ZrMn2F8 in I-4 by r²SCAN + spin-orbit coupling -> MCA constant 0.035 MJ/m³, magneto-crystalline anisotropy energy E_MCA 0.015 meV per magnetic atom
Zn3Rh4Mn in Pmmm by r²SCAN + spin-orbit coupling -> MCA constant 0.29 MJ/m³, magnetocrystalline anisotropy field μ₀H_A 1.7 T, κ (magnetic hardness) 1.42, theoretical maximum energy product 36 kJ/m³, spin contribution to the magnetization 0.43 T
MnN2H6Cl2 in C2/m by r²SCAN + spin-orbit coupling -> MCA constant 0.097 MJ/m³, magneto-crystalline anisotropy energy E_MCA 0.075 meV per magnetic atom
FeSrF5 in Cm by r²SCAN + spin-orbit coupling -> MCA constant 0.035 MJ/m³, magneto-crystalline anisotropy energy E_MCA 0.023 meV per magnetic atom
MnH2Cl2 in C2/m by r²SCAN + spin-orbit coupling -> MCA constant 0.0001 MJ/m³, magneto-crystalline anisotropy energy E_MCA 0.0001 meV per magnetic atom, spin contribution to the magnetization 0.61 T
Fe4YGe2 in P42/mnm by r²SCAN + spin-orbit coupling -> MCA constant -0.90 MJ/m³, magneto-crystalline anisotropy energy E_MCA -0.15 meV per magnetic atom, spin contribution to the magnetization 1.08 T
Fe2ScCaSi2C in Cm by r²SCAN + spin-orbit coupling -> MCA constant 0.059 MJ/m³, magneto-crystalline anisotropy energy E_MCA 0.019 meV per magnetic atom
Fe2Pt3Cu2 in Cmmm by r²SCAN + spin-orbit coupling -> MCA constant 5.19 MJ/m³, magneto-crystalline anisotropy energy E_MCA 1.5 meV per magnetic atom, magnetocrystalline anisotropy field μ₀H_A 15 T, κ (magnetic hardness) 2.84, theoretical maximum energy product 161 kJ/m³, spin contribution to the magnetization 0.90 T
PtRh2Co8 in C2/m by r²SCAN + spin-orbit coupling -> MCA constant 0.63 MJ/m³, magneto-crystalline anisotropy energy E_MCA 0.065 meV per magnetic atom, magnetocrystalline anisotropy field μ₀H_A 1.0 T, κ (magnetic hardness) 0.57, theoretical maximum energy product 485 kJ/m³, spin contribution to the magnetization 1.56 T
Mn2Y5C7 in Cmmm by r²SCAN + spin-orbit coupling -> MCA constant 0.14 MJ/m³, magneto-crystalline anisotropy energy E_MCA 0.090 meV per magnetic atom
Fe2RbS3 in Cmcm by r²SCAN + spin-orbit coupling -> MCA constant 0.098 MJ/m³, magneto-crystalline anisotropy energy E_MCA 0.044 meV per magnetic atom
AlCo4Fe in C2/m by r²SCAN + spin-orbit coupling -> MCA constant 0.39 MJ/m³, magneto-crystalline anisotropy energy E_MCA 0.033 meV per magnetic atom, magnetocrystalline anisotropy field μ₀H_A 0.60 T, κ (magnetic hardness) 0.43, theoretical maximum energy product 498 kJ/m³, spin contribution to the magnetization 1.64 T
GaV3N in Cmcm by r²SCAN + spin-orbit coupling -> MCA constant 0.073 MJ/m³, magneto-crystalline anisotropy energy E_MCA 0.0090 meV per magnetic atom
ordered W0.75Mo0.25Fe2 in P3m1 by r²SCAN + spin-orbit coupling -> MCA constant -3.16 MJ/m³, magneto-crystalline anisotropy energy E_MCA -0.38 meV per magnetic atom, spin contribution to the magnetization 1.57 T
SnMnSc2C in P4/mmm by r²SCAN + spin-orbit coupling -> MCA constant 0.26 MJ/m³, magneto-crystalline anisotropy energy E_MCA 0.14 meV per magnetic atom
Mn5Sn in Cmmm by r²SCAN + spin-orbit coupling -> MCA constant 0.19 MJ/m³, magneto-crystalline anisotropy energy E_MCA 0.023 meV per magnetic atom
PtIr3V2 in Cmmm by r²SCAN + spin-orbit coupling -> MCA constant 2.09 MJ/m³, magneto-crystalline anisotropy energy E_MCA 0.55 meV per magnetic atom, magnetocrystalline anisotropy field μ₀H_A 25 T, κ (magnetic hardness) 7.86, spin contribution to the magnetization 0.21 T
Mn(HSO4)2 in P21/c by r²SCAN + spin-orbit coupling -> MCA constant 0.032 MJ/m³, magneto-crystalline anisotropy energy E_MCA 0.031 meV per magnetic atom
Co2TaHf in Cmcm by r²SCAN + spin-orbit coupling -> MCA constant 0.088 MJ/m³, spin contribution to the magnetization 0.55 T
Fe4Pd5 in P63/mcm by r²SCAN + spin-orbit coupling -> MCA constant -0.24 MJ/m³, magneto-crystalline anisotropy energy E_MCA -0.047 meV per magnetic atom, spin contribution to the magnetization 1.32 T
La2MnAgN in P4/mmm by r²SCAN + spin-orbit coupling -> MCA constant -0.43 MJ/m³, magneto-crystalline anisotropy energy E_MCA -0.29 meV per magnetic atom